DFT results

As measured, In0.5Al0.5P (alloy, F-43m) has a smallest direct gap of 2.61 eV (film, 6e+17 carriers per cm³, p-type cladding layer in laser structure, photoreflectance). At the rev-vdW-DF2 level, CuPt-ordered In₀.₅Al₀.₅P (+0.75% [11-20] uniaxial strain) shows a calculated minimum direct band gap of 1.302 eV.

According to HSE06 hybrid DFT, a sheet of GeSb₂SeTe₃ has a calculated minimum direct band gap of 0.734 eV.

At the DFT (PBEsol) level, Pb₆SSe₂Te₃ (C2/m, no. 12) (+2.4% equibiaxial strain in (001)) shows a calculated minimum direct band gap of 0.438 eV.

According to B3LYP, Al3NP2 (P3m1) (on the lattice of Ga3NP2) has a calculated minimum direct band gap of 1.433 eV.